Simulation summary

formula	space group	functional	result
triclinic Be2CrF6	P-1	DFT-r2SCAN	formation enthalpy -3.2 eV/atom
triclinic Cu2Ni3SnS6	P1	DFT-r2SCAN	magnetic moment 0.0 Bohr magnetons per atom